Compound & Symmetry & Method & Remark & Result \\
\hline
HfZr2TiO8 & C222 & PBEsol & - & cell volume V 321.5 Å³; number of formula units Z 2 \\
Pt3TeSSe4 & P3m1 & LDA & doubtful: it relaxed to a cell whose proportions differ from the given one's by over 8% & cell volume V (Z = 1) 174.7 Å³ \\
perovskite YGaO3 & Pnma & PBEsol & - & cell volume V 218.5 Å³; number of formula units Z 4 \\
Ti2TaCN2 & Imm2 & PET-OMAD-S (machine-learned potential) & - & cell volume V (Z = 2) 119.0 Å³; volume per atom 9.917 Å³ \\
ordered LaP0.5Sb0.5 & R-3m & rev-vdW-DF2 & - & cell volume V (hexagonal axes, 12 atoms) 372.8 Å³; volume per atom 31.07 Å³ \\
TlTaO3 & Pm-3m & PBEsol & - & cell volume V (Z = 1) 65.60 Å³ \\
HfSi2N4 & R3m & PET-MAD-S 1.6 (machine-learned potential) & - & cell volume V (hexagonal axes, 42 atoms) 422.0 Å³; volume per atom 10.05 Å³ \\
Ag2ZrCl6 & P-31m & r2SCAN+rVV10 & - & cell volume V 225.8 Å³; number of atoms in the cell 9 \\
Ti2Nb4ReBi & Pmmm & r2SCAN & - & cell volume V (Z = 1) 143.0 Å³; volume per atom 17.88 Å³ \\
Heusler ZrAu2In & Fm-3m & HSE06 & - & cell volume V 309.5 Å³; number of atoms in the cell 16; volume per atom 19.34 Å³ \\
ZrSe2 & Pnma & HSE06 & - & cell volume V (Z = 4) 248.9 Å³ \\
La2Cu & I4/mcm & r2SCAN & - & cell volume V 345.5 Å³; number of atoms in the cell 12 \\
Fe5N & P2/m & r2SCAN & - & cell volume V 796.3 Å³; number of formula units Z 12 \\
In3Al2P2Sb3 & R3m & HISS & - & cell volume V (hexagonal axes) 851.4 Å³; number of formula units Z 3 \\
Ca4Pd4ZnAg & C2/m & PET-OMat-S (machine-learned potential) & - & cell volume V (Z = 2) 443.2 Å³ \\
Sc2RuB6 & P2/m & PBE & - & cell volume V (18 atoms) 174.6 Å³ \\
C6H4N2Se & P21/c & r2SCAN+D3(BJ) & - & cell volume V (Z = 4) 614.0 Å³; volume per atom 11.81 Å³ \\
Ba2ZrTiO6 & P4mm & rSCAN & - & cell volume V 139.3 Å³; number of formula units Z 1; volume per atom 13.93 Å³ \\
ordered ZnS0.75Te0.25 & Cm & PBE+D3(BJ) & - & cell volume V (16 atoms) 346.2 Å³; volume per atom 21.64 Å³ \\
Ba2CaRuO6 & Fm-3m & HSE06 & not the ground state & cell volume V (Z = 4) 576.5 Å³ \\
AgAuCuSn & P3m1 & PBEsol & - & cell volume V 76.66 Å³; number of formula units Z 1 \\
RbCr2OSe2 & P4/mmm & r2SCAN+rVV10 & - & cell volume V (6 atoms) 119.9 Å³ \\
CsNdSe2 & R-3m & r2SCAN+rVV10 & - & cell volume V (hexagonal axes, 12 atoms) 410.2 Å³ \\
SrHfAu8Sb4 & C2/m & PBE & - & cell volume V (28 atoms) 630.4 Å³ \\
In2TiF6 & C2/m & PBEsol & - & cell volume V (Z = 2) 305.8 Å³ \\
GaAlPSb & I212121 & HSE06 & - & cell volume V 392.1 Å³; number of formula units Z 4; volume per atom 24.51 Å³ \\
FeVMoO7 & P63 & r2SCAN+U & - & cell volume V (20 atoms) 348.6 Å³ \\
Ba2IrCu & R3m & r2SCAN+rVV10 & - & cell volume V (hexagonal axes) 412.2 Å³; number of atoms in the cell 12 \\
SnGe & Pmma & rVV10 & - & cell volume V 122.9 Å³; number of atoms in the cell 4 \\
AlP & P4_2/mnm & HSE06 & - & cell volume V 172.0 Å³; number of atoms in the cell 8 \\
Hf6In2N & P-3m1 & PBEsol & - & cell volume V 171.2 Å³; number of atoms in the cell 9 \\
CuBe2AlTe4 & I-4 & r2SCAN+rVV10 & - & cell volume V (Z = 2) 395.0 Å³ \\